GeO4U in I41/amd, #141
functional: r2SCAN+U
formation enthalpy: -2.80 eV atom⁻¹

LaNi2Ge3 in I4/mmm
functional: r²SCAN
formation enthalpy: -0.56 eV atom⁻¹